According to r2SCAN meta-GGA, Pd2Zn2In in P4/mbm, No. 127 has a width of the hyperbolic frequency range of 0.00 eV and an average interband ε₂ between 800 and 2500 nm of 17.
According to r2SCAN+U, KCr3F9 in Amm2 has a magnetization M of 0.8 Bohr magnetons per atom.
At the r2SCAN+U+rVV10 level, double perovskite Sr2NiUO6 shows a minimum interband spacing to the next-higher band over near-edge electron states of 0.04 eV, an energy of the lowest opposite-spin conduction state above the conduction band minimum of 0.00 eV, an energy of the next band above the CBM at the same k-point, relative to the CBM of 0.05 eV, a minimum energy spacing between the highest and second-highest valence bands near the band edge of 0.06 eV, a mh* along the lightest direction of 0.96 m_e and an effective hole mass mh* along the direction of largest mass of 4.15 m_e.
At the r2SCAN+U level, CuCoCrO4 in P4_122, No. 91 shows a fully spin-polarised energy range at the top of the valence band of 0.54 eV and a CBM offset between the two spin channels of 2.57 eV.
According to r2SCAN+rVV10 and r2SCAN, Y3NTe3 in P21/c has a wavenumber ν̃ of the most intense IR line of 529 1/cm, an intensity of the strongest infrared line of 1456 km/mol, a sum of IR intensities of 5789 km/mol and a wavenumber of the highest-lying longitudinal polar phonon of 578 1/cm.
According to r2SCAN meta-GGA, NiPdAu2Sn8 in I4/mmm, No. 139 has a frequency of the lowest Γ-point optical mode (negative values denote imaginary frequencies) of 51.23 1/cm.
At the r2SCAN+rVV10 with HSE06 band edges level, the aluminum(111)/manganese telluride (0001) interface, lattice match 2 (remark: this method failed a lab check: a barrier's change between two metals on one substrate) shows a φBn of 0.567 eV and a φBp of 0.498 eV.
At the r2SCAN meta-GGA level, cadmium sulfide (10-10) with a Ti5Sn3 overlayer shows a γ_int of -0.50 J/m^2.
At the r2SCAN+U+rVV10 shifted to the HSE06 gap level, Rb2NiAuBr6 in I4/mmm shows a computed absorption edge offset above Eg of 0.53 eV, a threshold energy for direct absorption of 10 per micrometer of 1.67 eV, a direct absorption coefficient at 589 nm of 24 per μm and an ideal solar cell efficiency for a 0.5 μm thick absorber with direct absorption only of 20.0 %.
At the HSE06 hybrid DFT level, Cs4U3Mo3O20 in P1, No. 1 shows a computed energy band gap of 4.2 eV.
At the HSE06 hybrid DFT level, the (10-10) Mg2SeS surface in P3m1, No. 156 (terminated by MgSe over MgS, from the bulk band edges) shows a CBM depth below vacuum of 3.3 eV.
At the r2SCAN meta-GGA level, Y2PdAl6 in P-3m1, No. 164 shows an optical reflectivity R at 450 nm of 56 %, an optical reflectivity R at 550 nm of 56 %, an optical reflectivity R at 633 nm of 56 % and an optical reflectivity R at 650 nm of 57 %.
At the DFT (PBEsol) level, Mn2Ir5Rh5 in Pmma, No. 51 (m/n superlattice, m = 2, n = 2) shows a magnetization M of 0.3 Bohr magnetons per atom.
According to r2SCAN meta-GGA, YbCo2Si2 in I4/mmm, No. 139 has a stiffness coefficient c11 of 270 GPa, a stiffness coefficient c12 of 91.7 GPa, a stiffness coefficient c13 of 78.8 GPa, a stiffness coefficient c33 of 236 GPa, a stiffness coefficient c44 of 110 GPa and a stiffness coefficient c66 of 127 GPa.
At the r2SCAN+rVV10 shifted to the HSE06 gap level, Ba2SiS4 in Ama2, No. 40 shows a threshold energy for direct absorption of 1 per micrometer of 4.36 eV, a computed absorption edge offset above Eg of 0.27 eV, a threshold energy for direct absorption of 10 per micrometer of 4.71 eV, a direct absorption coefficient at 589 nm of 0.00 per μm and an ideal solar cell efficiency for a 0.5 μm thick absorber with direct absorption only of 0.0 %.
According to r2SCAN meta-GGA, CoMn2S4 in C2/m (at 300 K) (remark: metallic, and in good metals electrons carry most of the heat; the lattice part leaves out scattering by electrons, so may be too high) has a phonon thermal conductivity in the a direction inside one 100 nm grain of 1.1 W/m·K, a lattice contribution to the thermal conductivity along b within one grain of size 100 nm of 1.7 W/m·K and an intragrain lattice thermal conductivity along c for a grain size of 100 nm of 1.3 W/m·K.